crystal  space group  system  theory  remark  result  measured
YSc2Ga  Cmcm  -  r²SCAN  -  electrons per atom (filled shells, Ga 4p) 2.7; band centre from the Fermi level (filled shells, Ga 4p) -1.78 eV  -
Ba2Pd4InGa3  P-4m2  -  r²SCAN  -  bulk modulus 73 GPa  -
BaSrPdPtH₈  Cm  -  r²SCAN  -  density 5.564 g/cm³; mean distance to the nearest neighbour 1.820 Å; lattice constant a 8.473 Å; lattice constant b 5.038 Å; lattice constant c 8.469 Å; β of the conventional cell 118.0 °  -
Rh4Pd5Ge4  I4/m  -  r²SCAN  -  resistivity times mean free path along worst axis 20.1 ×10⁻¹⁶ Ω m²  -
Zr₂Fe₃Si(0001) slab  P6₃/mmc  top layer Si, then Zr and, on the other side, top layer Zr, then 3 Fe  r²SCAN  -  mean surface energy 2.51 J/m²; mean tensile surface stress averaged over directions 3.4 N/m  -
ZnInPS  R3m  -  r²SCAN  -  mean electron effective mass 0.15 electron masses  -
aluminum nitride (112̄0)/rhombohedral gallium oxide (011̄2) junction  -  -  r²SCAN+rVV10 with HSE06 band edges  -  valence offset (film less substrate) 0.784 eV; conduction offset (film less substrate) 1.79 eV  the interface of AlN with Ga2O3: conduction band offset = 0.58 eV (AlN's edge is the higher, AlN by thermal ALD, XPS Kraut method); the interface of AlN with Ga2O3 (β): valence band offset = 0.55 eV (AlN's edge is the higher, Ga2O3 deposited by PLD, XPS Kraut method)
Ac(CN2)F  P21/m  -  r²SCAN  -  electrons per atom (filled shells, N 2p) 3.8; band centre from the valence band top (filled shells, N 2p) -2.92 eV; electrons per atom (filled shells, F 2p) 5.4; band centre from the valence band top (filled shells, F 2p) -4.21 eV  -
MgZnS₂  P4̄m2  substitutional lithium impurity at the zinc site (Li_Zn), in the growth that favours it most  r²SCAN with HSE06 band edges  further charges may be stable  formation energy with Fermi level in mid gap 0.07 eV  -
Sr3PdZn3  C2/m  -  r²SCAN  -  calculated band gap 0.00 eV  -
carbon (C)  Fd3̄m  sodium on a lattice site (Na_C), in the growth that favours it most  r²SCAN with HSE06 band edges  -  formation energy with Fermi level at valence band top (charge +3) 12.29 eV; formation energy with Fermi level at valence band top (charge +2) 11.32 eV; formation energy with Fermi level at valence band top (charge +1) 11.43 eV; formation energy with Fermi level at valence band top (charge -1) 16.44 eV; formation energy with Fermi level at valence band top (charge -2) 20.64 eV; formation energy with Fermi level at valence band top (charge -3) 25.55 eV  -
VCo2Ir  P4/mmm  -  r²SCAN  -  log moment slope with log volume 3.12; hydrostatic bulk modulus 227 GPa  -